DFT results

triclinic Mo7TeO24 (P1), copper in an interstitial position / DFT-r2SCAN / difference in total cell magnetic moment (with minus without one interstitial Cu atom): 1 μB